DFT (r2SCAN) run on CaAlCH (R-3m) finished: formation energy per atom = -0.4 eV/atom
SCAN run on strontium hafnium tin oxide Sr₃Hf₂SnO₉ (P4/mmm) (remark: doubtful: it includes the strain energy of another functional's geometry) finished: formation energy per atom = -3.3 eV/atom
an independent-particle absorption spectrum (r²SCAN, shifted to HSE06's gap) run on rubidium tellurite (P-3) finished: Δn at 589 nm = 0.098, n(589 nm) = 1.74, computed absorption onset relative to the band gap = 0.18 eV
r²SCAN+rVV10 run on rubidium niobium vanadium hydride Rb₂NbVH₆ (P-3m1) finished: total magnetic moment per atom = 0.0 μB per atom